Simulation summary

We ran r2SCAN+U on SrTi4O8 (P-1) and found that its isochoric molar heat capacity at 50 K is 31 J/(mol K), its isochoric molar heat capacity at 100 K is 87 J/(mol K), its isochoric molar heat capacity at 200 K is 188 J/(mol K), its isochoric molar heat capacity at 298 K is 244 J/(mol K), its isochoric molar heat capacity at 600 K is 300 J/(mol K) and its isochoric molar heat capacity at 1000 K is 315 J/(mol K).

When Nb3Te2 (I4/mmm) is calculated with PBEsol+DMFT, the coefficient of the T-linear term in the electronic heat capacity is 5.925 mJ/(mol K²).

When Mg5Ag6 (Immm) is calculated with r2SCAN meta-GGA, the E_above_hull is 89 meV/atom, the energy of cohesion is 2.45 eV per atom, the Fermi-level density of states is 0.33 per eV per atom, the bare Sommerfeld coefficient is 8.6 mJ/(mol K²) and the density ρ is 6.20 g/cm^3.

When Sc5Rh2Pt (I4/mcm) is calculated with r2SCAN meta-GGA, the E_above_hull is 59 meV/atom, the energy of cohesion is 5.47 eV per atom, the Fermi-level density of states is 0.89 per eV per atom, the bare Sommerfeld coefficient is 16.72 mJ/(mol K²), the density ρ is 6.69 g/cm^3 and the E_form (SOC) is -0.877 eV per atom.

When Ta2W2Ti (C2/m) is calculated with PBEsol+DMFT, the coefficient of the T-linear term in the electronic heat capacity is 13.415 mJ/(mol K²).

We ran PBEsol+DMFT on Rh3Ir (Pm-3m) (-3% [001] uniaxial strain) and found that its coefficient of the T-linear term in the electronic heat capacity is 13.496 mJ/(mol K²).

We ran r2SCAN meta-GGA on SmCo12B6 (R-3m) and found that its E_above_hull is 8 meV/atom, its Fermi-level density of states is 0.56 per eV per atom, its bare Sommerfeld coefficient is 25.1 mJ/(mol K²), its density ρ is 8.20 g/cm^3 and its μ_net without 4f moments is 9.58 μB per formula unit.

When Cr5NiIr6 (Immm) is calculated with r2SCAN meta-GGA, the E_above_hull is 14 meV/atom, the energy of cohesion is 5.62 eV per atom, the Fermi-level density of states is 0.80 per eV per atom, the bare Sommerfeld coefficient is 22.7 mJ/(mol K²), the density ρ is 15.22 g/cm^3 and the E_form (SOC) is -0.218 eV per atom.